DFT results

Task: estimate the r2SCAN result for C2 Hf1 Si1 [P3m1] (uniaxial [1-100] strain of -2.4%, laterally clamped).
Answer: calculated smallest direct gap 1.334 eV